Computed values

1. CsMnMo₂O₈ (C2/m): r2SCAN+U occupation n_5p per Cs atom 6.0, Cs 5p-band center vs. VBM (occupied states) -6.45 eV, occupation n_3d per Mn atom 4.8, Mn 3d-band center vs. VBM (occupied states) -3.52 eV, occupation n_4d per Mo atom 3.4, Mo 4d-band center vs. VBM (occupied states) -4.37 eV
2. tin(II) hydroxychloride (P-1): an optimally tuned hybrid (PBE-based) tuned percentage of short-range HF exchange 37.1 %, Wannier spread Ω of the orbital used for tuning 1.75 Å²
3. RuB₂/AlGaAs₂(110) stack: r2SCAN with HSE06 band edges (remark: this method failed its lab check) electron Schottky barrier 0.84 eV, hole Schottky barrier 0.90 eV
4. Y₂In₅Ge (Pmmm): DFT-r2SCAN (remark: metallic, and in good metals electrons carry most of the heat) Pugh's ductility index (B/G) 2.73, longitudinal speed of sound 3.60 km s⁻¹, transverse sound velocity 1.79 km s⁻¹, Debye sound velocity v_D 2.01 km s⁻¹, Debye temperature 208 K, κ_min 0.48 W/mK
5. Cd₅Te₄S (R3m): AMSET without the carriers' screening of phonons (r2SCAN's bands fitted to HSE06's, with spin-orbit coupling) electron mobility at 600 K (AMSET) 125 cm2/V·s, AMSET power factor at 600 K and optimal electron doping 3.3 μW/(cm K²), AMSET thermopower at n = 10¹⁹ cm⁻³ and T = 600 K -152 μV/K, peak n-type ZT at 600 K with an assumed lattice thermal conductivity 0.18, AMSET electron mobility along the second-best axis at 600 K 125 cm2/V·s, 1/τ_POP (electrons, pure crystal, 600 K) 80.2 per ps
6. La₂ZnPtO₆ (P2₁/c), antisite Pt on the La sublattice, growth conditions giving the lowest defect formation energy: r2SCAN with HSE06 band edges (remark: further charges may be stable) E_f(q = +2, E_F = E_VBM) 1.79 eV, E_f(q = +1, E_F = E_VBM) 1.50 eV, E_f(q = 0, E_F = E_VBM) 2.95 eV, E_f(q = -1, E_F = E_VBM) 4.41 eV
7. KCuPO₄·H₂O (P2₁/c): DFT-r2SCAN density of states effective mass for electrons 8.7 m0, conduction-band effective DOS at 300 K 6.5e+20 per cm³, energy separation to the next conduction band of the same spin 0.00 eV, effective hole mass 18 m0, hole density-of-states effective mass 15 m0, 300 K effective density of valence-band states N_V 1.4e+21 per cm³
8. Hf₃ZrS₈ (R-3m), vacancy on the Zr sublattice, growth conditions giving the lowest defect formation energy: r2SCAN+rVV10 with HSE06 band edges E_f(q = +2, E_F = E_VBM) 2.62 eV, E_f(q = +1, E_F = E_VBM) 3.38 eV, E_f(q = 0, E_F = E_VBM) 3.63 eV, E_f(q = -1, E_F = E_VBM) 4.95 eV, E_f(q = -2, E_F = E_VBM) 5.75 eV, E_f(q = -4, E_F = E_VBM) 8.47 eV
9. Sc₈CoCu₂ (C2/m): DFT-r2SCAN elastic stiffness constant C11 111 GPa, elastic stiffness constant C12 44.5 GPa, elastic stiffness constant C13 51.7 GPa, elastic stiffness constant C22 129 GPa, elastic stiffness constant C23 46.5 GPa, elastic stiffness constant C33 119 GPa
10. Y(0001) on YF3(001) (β-YF3 structure): r2SCAN+rVV10 (remark: this method failed a lab check: a work of adhesion's change between two substrates) work of interfacial separation per unit area 1.25 J/m^2, W_ad (capped at 2γ_metal) 1.25 J/m^2, contact angle (CA) 88 °
11. YZr11 (P6/mmm): DFT-r2SCAN imaginary dielectric function ε_2 (interband only) at 3 eV 16, imaginary dielectric function ε_2 (interband only) at 5 eV 7.7
12. NaMgScWO₆ (R3): DFT-r2SCAN volume 11.3 A^3/atom
13. NaCoPu₂N₄ (Cmcm): DFT-r2SCAN energy above the convex hull 87 meV atom⁻¹, cohesive energy per atom 4.76 eV/atom, crystallographic density D_x 8.75 g cm⁻³, formation energy E_f calculated with spin–orbit coupling (SOC) -0.879 eV/atom
14. Sc₅HfN₅ (C2/m): DFT-r2SCAN unscreened plasma energy of the conduction electrons 3.82 eV, minimum unscreened plasma energy over polarizations 3.48 eV, lowest plasmon energy 14.21 eV, solar absorptivity of the opaque material 55 %, visible light transmission (VLT) through a 10 nm film 59 %, width of the hyperbolic region 0.00 eV
15. YPd₂Al (P6₃/mmc), external pressure of 3 GPa: PET-OMAD-S (machine-learned potential) volume 17.8 A^3/atom
16. CuMgRhO₄ (Imma): DFT-r2SCAN elastic stiffness constant C11 256 GPa, elastic stiffness constant C12 113 GPa, elastic stiffness constant C13 148 GPa, elastic stiffness constant C22 289 GPa, elastic stiffness constant C23 151 GPa, elastic stiffness constant C33 217 GPa
17. TaPd₂Cu₂ (C2/m): DFT-r2SCAN smallest copper–copper separation d_min 2.60 Å, d_NN(Ta–Pd) 2.65 Å
18. α-PbO2-type manganese(II) fluoride: r2SCAN+U elastic stiffness constant C44 20.6 GPa, elastic stiffness constant C55 35.1 GPa, elastic stiffness constant C66 41.5 GPa
19. antimony trisulfide (C2/m), vacancy on the S sublattice, 4i site at (0.43, 0, 0.15): r2SCAN+rVV10 with HSE06 band edges (remark: further charges may be stable) zero-phonon line (ZPL) for hole capture at q = -2 1.11 eV, Franck-Condon shift d_FC for capture of a hole by a center of charge -2 0.28 eV, vertical emission energy for radiative hole capture by the -2 state 0.82 eV, photoluminescence linewidth at 300 K for recombination of a valence-band hole with the defect in charge state -2 0.29 eV
20. NbCoPt2 (Pmmn): DFT-r2SCAN avg. Bader charge (Nb) 1.59 e, avg. Bader charge (Co) 0.24 e, avg. Bader charge (Pt) -0.91 e
21. Nb3In (Pm-3n): DFT-r2SCAN lattice constant a 5.307 Å, crystallographic density D_x 8.742 g cm⁻³, mean nearest-neighbour distance 2.732 Å, In–neighbour distance averaged over the 12 closest atoms 2.967 Å [experiment: a = 5.303 Å (A15, high-pressure synthesised)]
22. Rb₄Zr₆CCl₁₈ (C2/m): r2SCAN+rVV10 CBM effective mass 14.00 m0
23. BaGa₂Si₂O₈ (C2/c), N-for-O substitution, Wyckoff site 8f, x = 0.14, y = 0.12, z = 0.73: r2SCAN with HSE06 band edges number of singly occupied orbitals in the +1 charge state 2, number of singly occupied orbitals in the 0 charge state 1, number of singly occupied orbitals in the -1 charge state 0.00
24. C34H26 (P-1): r2SCAN+rVV10 energy above the convex hull 171 meV atom⁻¹, cohesive energy per atom 5.35 eV/atom, crystallographic density D_x 1.23 g cm⁻³
25. Al₂SeO₆(100) (Pnnm), outermost layer 2 O, subsurface O: DFT-r2SCAN calculated surface band gap 3.00 eV
26. CaTe2O5 (P21/c): DFT-r2SCAN highest LO frequency of the IR-active modes 796 cm^-1
27. HfS₃(001) covered by NiS(11-20), fit 2: r2SCAN+rVV10 shortest interatomic distance across the interface 3.23 Å, interface dipole 0.173 eV
28. CsMnSbSe3 (Cmc21): r2SCAN+rVV10 average volume of cesium atoms by Bader partitioning 38.1 Å³, average volume of manganese atoms by Bader partitioning 14.5 Å³, average volume of antimony atoms by Bader partitioning 22.4 Å³, average volume of selenium atoms by Bader partitioning 36.2 Å³
29. KTl₂Sb (Cmcm): r2SCAN+rVV10 formation energy per atom -0.26 eV/atom
30. Mg5Rh2 (Ibam): DFT-r2SCAN imaginary dielectric function ε_2 (interband only) at 0.5 eV 46, imaginary dielectric function ε_2 (interband only) at 0.75 eV 38, imaginary dielectric function ε_2 (interband only) at 1 eV 40, imaginary dielectric function ε_2 (interband only) at 1.25 eV 33, imaginary dielectric function ε_2 (interband only) at 1.5 eV 23, imaginary dielectric function ε_2 (interband only) at 2 eV 16
31. Y₂ZnGa₃ (Imm2): DFT-r2SCAN V_zz(Y) -0.89 ×10²¹ V/m², EFG asymmetry parameter η at the Y site 0.02, V_zz(Zn) 5.75 ×10²¹ V/m², EFG asymmetry parameter η at the Zn site 0.08, Zn quadrupolar coupling magnitude 17.0 MHz, highest nuclear quadrupole resonance frequency of zinc 5.08 MHz
32. CBTS(0001) (P3₁21), outermost layer half a plane of Ba, subsurface S: DFT-r2SCAN change in distance of the outermost Ba atoms from the slab midplane on relaxation -0.36 Å